Computed values

Calculations on the (11-1) facet of NdCuS2 (P21/c, monoclinic) with r2SCAN+rVV10 yield a surface formation energy of 0.72 J/m^2.

Calculations on the (210) facet of Ag8PbMg25In6Te40 (P-4, tetragonal) with r2SCAN+rVV10 (remark: may be polar) yield a surface formation energy of 0.50 J/m^2.

Calculations on the (0001) facet of Hf3Te2Se4 (P31m, trigonal) with r2SCAN+rVV10 yield a surface formation energy of 0.15 J/m^2.

With r2SCAN meta-GGA, we obtain for the (101) facet of Ti2NbBi (P42/mmc, tetragonal) a surface formation energy of 1.50 J/m^2.